DFT results

Crystal & Symmetry & System & Theory & Remark & Result & measured \\
\hline
CaVRhO4 & P21/c & random alloy & r2SCAN+U & - & E$_{mix}$ 4.3 meV/atom; Ω (regular solution model) 0.060 eV per shared site; ρ 5.70 g/cm³; volume in excess of the Vegard's law prediction 0.2 % & - \\
ScY$_3$CSb$_2$ & Immm & - & DFT (r2SCAN) & - & on-site magnetic moment m_Sc 0.19 μB; on-site magnetic moment m_C -0.04 μB & - \\
Y5BTe4 & I4 & - & r2SCAN+rVV10 & - & d$_{NN}$(Y–B) 2.57 Å; d$_{NN}$(Y–Te) 3.05 Å & - \\
WMg$_3$N$_4$ & Pmn2$_1$ & missing W atom & hybrid DFT (HSE06) & further charges may be stable & (1+/2+) CTL above the VBM 2.01 eV; (1+/2+) CTL below the CBM 2.81 eV; (0/1+) CTL above the VBM 2.66 eV; donor ionization energy (0/1+) 2.16 eV; acceptor ionization energy (1−/0) 3.58 eV; (1−/0) CTL below the CBM 1.25 eV & - \\
ThAgCsTe$_3$ & Cmcm & - & r2SCAN+rVV10 & - & Th-site V$_{zz}$ 8.30 ×10²¹ V/m²; η of the EFG at Th 0.19; unsigned quadrupole coupling constant (QCC) of Th 624 MHz; max. NQR freq. (Th) 186 MHz & - \\
PtRu$_4$Zr$_5$ & P4/mmm & - & DFT (r2SCAN) & - & mean Bader basin volume V$_{Bader}$ of Zr 13.1 Å³; mean Bader basin volume V$_{Bader}$ of Ru 21.7 Å³; mean Bader basin volume V$_{Bader}$ of Pt 23.5 Å³ & - \\
Ga$_3$RuPm$_2$ & P6$_3$/mmc & - & DFT (r2SCAN) & - & bulk elastic modulus 99 GPa & - \\
CrLi$_3$O$_4$ & P2$_1$2$_1$2$_1$ & - & r2SCAN+U & - & number of electrons in occupied 3d states per Cr atom 3.9; chromium 3d band centre (filled states only, valence band top at zero) -5.01 eV; number of electrons in occupied 2p states per O atom 5.0; oxygen 2p band centre (filled states only, valence band top at zero) -3.98 eV & - \\
Ca2N & R-3m & - & BEEF-vdW & - & elastic stiffness constant C$_{33}$ 55.5 GPa; elastic stiffness constant C$_{44}$ 3.5 GPa; elastic stiffness constant C$_{66}$ 35.7 GPa & - \\
Nb2RhGa3 & P63/mmc & - & DFT (r2SCAN) & - & Ga-site V$_{zz}$ -6.02 ×10²¹ V/m²; η of the EFG at Ga 0.53; unsigned quadrupole coupling constant (QCC) of Ga 24.9 MHz; max. NQR freq. (Ga) 13.0 MHz & - \\
Y4AlS3 & I4/mmm & - & vdW-DF3-opt1 & - & atomic volume 22.0 Å³/atom & - \\
CsAsF4 & P21 & - & DFT (r2SCAN) & - & Froehlich coupling parameter of the electron polaron 9.83; hole Fröhlich parameter α$_h$ 24.3; mean longitudinal optical phonon energy 27 meV & - \\
InAsF6 & R-3 & - & DFT (r2SCAN) & - & E_above_hull 279 meV/atom; cohesion energy 3.58 eV per atom; ρ 4.17 g/cm³ & - \\
Hf$_8$C$_3$N$_2$ & C2/m & - & DFT (r2SCAN) & - & second-order elastic constant C$_{46}$ -10.9 GPa & - \\
RhLaCaGe$_2$ & C2/m & - & hybrid DFT (HSE06) & - & computed bandgap 0.00 eV & - \\
Ba3Pt4In7 & C2/m & - & DFT (r2SCAN) & - & atomic volume 25.1 Å³/atom & - \\
ScLa$_2$Na$_3$Se$_6$ & C2/m & - & hybrid DFT (HSE06) & - & computed bandgap 2.68 eV & - \\
Zn$_2$AgF$_6$ & P4$_2$/mnm & - & DFT (r2SCAN) & - & m*$_{DOS}$ (electrons) 15 m_e; conduction band effective density of states N$_c$ at 300 K 1.4e+21 cm^-3; energy offset of the next same-spin conduction band 0.00 eV; hole effective mass m$_p$* 28 m_e; density-of-states mass m$_d$* for holes 20 m_e; 300 K effective density of valence-band states N$_V$ 2.2e+21 cm^-3 & - \\
NiAs-type SnPt & P6$_3$/mmc & at 600 K & DFT (r2SCAN) & metallic, and in good metals electrons carry most of the heat; by r2SCAN, their part is 96 W/(m K) at 300 K; the lattice part leaves out scattering by electrons, so may be too high & phononic part of the thermal conductivity 2.0 W/(m·K); lattice thermal conductivity κ$_{pure}$ of isotopically pure material 2.0 W/(m·K); lattice thermal conductivity at a crystallite size of 100 nm 1.5 W/(m·K); lattice thermal diffusivity 0.97 mm²/s; C$_V$ 2.03 MJ/(m³ K); C$_v$-weighted anharmonic phonon linewidth as % of frequency 5.4 & - \\
TlAg2RuCl6 & R-3 & - & r2SCAN+rVV10 shifted to the HSE06 gap & - & computed E$_{onset}$ − E$_g$ 0.11 eV; direct absorption onset at α = 10 μm⁻¹ 2.63 eV; direct-transition absorption coefficient α(589 nm) 8.0 per μm; ideal PCE at 0.5 μm absorber thickness (direct transitions only) 21.6 % & - \\
MnICl & P2$_1$/c & - & r2SCAN+U+rVV10 & - & net magnetization 0.00 μB per atom & - \\
ZnAuHf$_4$N$_2$ & P-6m2 & - & DFT (r2SCAN) & - & plasma energy ħω_p 3.81 eV; √⟨v_F²⟩ 4.35 ×10⁵ m/s; ρ$_0$ × λ 17.1 ×10⁻¹⁶ Ω m²; lowest plasma frequency ω$_p$ 1.43 eV; highest plasma frequency ω$_p$ in any direction 4.55 eV; product of resistivity and electron mean free path along the most favourable axis 12.4 ×10⁻¹⁶ Ω m² & - \\
GaP/AlP heterojunction grown on AlP(001) & - & - & HSE06 + spin-orbit coupling & - & CBO (second layer − the first layer) -0.531 eV; VBO (first layer − the second layer) 0.632 eV; computed E$_g$(first layer) 2.15 eV; computed E$_g$(second layer) 2.25 eV & the interface of AlP with GaP (zincblende): valence band offset = 0.55 eV (GaP's edge is the higher) \\
V$_2$SrO$_6$ & C2/m & - & DFT (r2SCAN) & - & d$_{NN}$(V–O) 1.62 Å; d$_{NN}$(Sr–O) 2.47 Å & - \\
TlMgCe & P-62m & - & DFT (r2SCAN) & - & mean Bader basin volume V$_{Bader}$ of Ce 25.6 Å³; mean Bader basin volume V$_{Bader}$ of Mg 10.3 Å³; mean Bader basin volume V$_{Bader}$ of Tl 47.8 Å³ & - \\
Ti$_2$Cu$_2$La$_2$Ra$_2$O$_{11}$ & P4/mmm & - & r2SCAN+U & - & ΔH$_f$ -2.94 eV per atom & - \\
TlBaSBr & R3m & - & r2SCAN+rVV10 & - & number of electrons in occupied 6s states per Tl atom 1.9; thallium 6s band centre (filled states only, valence band top at zero) -3.83 eV; number of electrons in occupied 6p states per Tl atom 0.9; number of electrons in occupied 5p states per Ba atom 6.0; barium 5p band centre (filled states only, valence band top at zero) -11.97 eV; number of electrons in occupied 3p states per S atom 5.1 & - \\
Te$_2$O$_5$ & P2$_1$ & missing Te atom, site 2a at 0.14 0 0.38, in equilibrium with the phases into which the crystal would decompose & r2SCAN with HSE06 band edges & further charges may be stable & E$_f$(q = +2, E$_F$ = E$_{VBM}$) 1.94 eV; E$_f$(q = +1, E$_F$ = E$_{VBM}$) 3.43 eV; E$_f$(q = 0, E$_F$ = E$_{VBM}$) 5.15 eV; E$_f$(q = -1, E$_F$ = E$_{VBM}$) 7.39 eV; E$_f$(q = -2, E$_F$ = E$_{VBM}$) 9.31 eV & - \\
Nb$_2$Li$_2$Se$_3$Te & P3m1 & - & MACE-MPA-0 (machine-learned potential) & without LO-TO splitting & highest phonon wavenumber at q = 0 (without LO–TO splitting) 319 1/cm & - \\
Mg6RhSb2 & P-62m & - & DFT (r2SCAN) & - & bare intraband plasma frequency ħω_p 4.18 eV; lowest bulk plasmon energy 13.50 eV; plasmonic FOM (−Re ε/Im ε) at 633 nm 0.03; solar energy absorption of an opaque layer 47 %; visible light transmittance of a 10 nm film 34 %; spectral width of the indefinite-permittivity range 0.00 eV & - \\
NbOI$_3$ & C2 & - & GW (G₀W₀@r2SCAN) & - & computed minimum direct band gap 2.02 eV; VBM quasiparticle weight Z 0.74; QP weight at the CBM 0.71; computed band gap with SOC 1.90 eV; computed E$_g$^dir (with SOC) 1.95 eV & - \\
antifluorite Mg$_2$Si & - & - & DFT (r2SCAN) & - & high-frequency dielectric constant 12.8 & electronic permittivity = 13.3 \\